Computed values

Within r2SCAN+U+rVV10, Cs2AgCuBr4Cl2 in I4/mmm is found to have a Cs 5p orbital occupancy per atom of 6.0, a centroid of the occupied Cs 5p PDOS (E_F = 0) of -6.87 eV, an Ag 4d orbital occupancy per atom of 9.6, a centroid of the occupied Ag 4d PDOS (E_F = 0) of -3.43 eV, a Cu 3d orbital occupancy per atom of 9.5 and a centroid of the occupied Cu 3d PDOS (E_F = 0) of -3.48 eV.

EuSbO4 in P2_1/c was studied in r2SCAN shifted to the HSE06 gap, where its static index of refraction (electronic only) equals 1.93, its ε_∞ equals 3.73, its real part of the complex refractive index at 589 nm equals 1.97, its Δn(λ → ∞) equals 0.069, its birefringence at 589 nm equals 0.080 and its V_d equals 29.

Within TM, Zn2Cu2Co2ZrHf in P-4m2 is found to have a density of states within about 0.2 eV of the Fermi energy of 0.641 states/eV per atom, a spin polarization around the Fermi energy of 2.10 % and a largest local magnetic moment (spin contribution) of 1.117 Bohr magnetons.

ordered CaGa0.5Al1.5 in R-3m was studied in DFT-r2SCAN, where its Drude plasma energy ħΩ_p equals 6.08 eV, its r.m.s. Fermi speed equals 8.57 ×10⁵ m/s, its bulk resistivity × electron mean free path equals 11.8 ×10⁻¹⁶ Ω m², its ω_p,min equals 6.02 eV, its ħω_p (max) equals 6.18 eV and its electrical resistivity times electron mean free path (ρ·λ) for transport along the best axis equals 11.6 ×10⁻¹⁶ Ω m².

Co4MnS8 in C2/m (at 600 K) was studied in DFT-r2SCAN, where its median free path of the heat carriers equals 16 nm, its v_median of heat-carrying phonons equals 3.1 km s⁻¹ and its median phonon lifetime (heat-carrying modes) equals 5.3 ps.

Within DFT-r2SCAN, Ga4Cu2Mg3 in C2/m is found to have an elastic constant C11 of 104 GPa, an elastic constant C12 of 54.8 GPa, an elastic constant C13 of 63.5 GPa, an elastic constant C22 of 142 GPa, an elastic constant C23 of 55.5 GPa and an elastic constant C33 of 78.8 GPa.

Within DFT-HSE06, C15H17BrN2O4 in P21 is found to have a calculated band-gap energy of 5.56 eV.

β-PbO was studied in DFT (LDA), where its calculated band-gap energy equals 2.07 eV. In experiments on it, the band gap is 2.7 eV (orthorhombic, indirect).

Zn7Ni5La in Imm2 was studied in DFT-r2SCAN, where its Bader partial charge averaged over La sites equals 1.44 e, its Bader partial charge averaged over Ni sites equals -0.37 e and its Bader partial charge averaged over Zn sites equals 0.06 e.

LaMgAu4Sn2 in R-3m was studied in DFT-r2SCAN, where its R at λ = 450 nm equals 56 %, its R at λ = 550 nm equals 60 %, its R at λ = 633 nm equals 63 % and its R at λ = 650 nm equals 63 %.

Within DFT-r2SCAN, ordered W0.5Mo0.5Cr in P4/mmm is found to have a lightness (L*) of 82, a colour parameter a* of -2, a CIE 1976 b* coordinate of 1 and a chroma C* of 3.

Carbon replacing oxygen (C_O) in melt-quenched amorphous Zn20Sn20O60 was studied in DFT-HSE06 (remark: this method missed its lab check; a learned potential made the glass), where its 1σ site-to-site variation in the vertical trap level above E_V, charge state change 0 to +1 equals 0.30 eV and its 1σ site-to-site variation in the vertical trap level above E_V, charge state change -2 to -1 equals 0.23 eV.

Co3MnGe2 in P-3m1 was studied in r2SCAN, at 300 K with vibrations, where its mean atomic volume at T = 300 K (r²SCAN, lattice vibrations included) equals 11.87 Å³/atom.

Within DFT-HSE06, SrSnS2 in Pmn21 is found to have a calculated direct band gap of 1.11 eV, a calculated E_g^SOC of 1.04 eV and a calculated direct gap E_g,dir with spin-orbit coupling included of 1.07 eV.

Within LDA (VWN), GaAs in P2/m is found to have a density of states within about 0.2 eV of the Fermi energy of 0.461 states/eV per atom and a mean Fermi speed of 11.86 10⁵ m/s.

Within DFT-r2SCAN, Fe3Ge in I4/mmm is found to have a real dielectric function ε_1(633 nm) of -3.9 and a dielectric loss factor ε″ at 633 nm wavelength of 16.